| Compound | Space group | Functional | Remark | Total spin moment [μB per formula unit] |
|---|---|---|---|---|
| Li3LaN2 | Ia-3 | r2SCAN meta-GGA | - | 0.00 |
| Li4Zn3Si | P-6m2 | r2SCAN+rVV10 | - | 0.00 |
| SmAuAs2 | Pnma | r2SCAN meta-GGA | 4f moments left out | 0.00 |
| orthorhombic LaMgTiN3 | Imm2 | r2SCAN meta-GGA | - | 0.00 |
| CsCl-type ruthenium aluminide | - | RPBE | - | 0.00 |
| orthorhombic Zr2TiCo6Sn3 | Immm | r2SCAN meta-GGA | another spin order may be lower | 6.0 |
| Cu2ZnSiTe4 | Pm | r2SCAN+rVV10 | - | 0.00 |
| rhombohedral Zn2CoMoO6 | R3 | r2SCAN+U | - | 0.00 |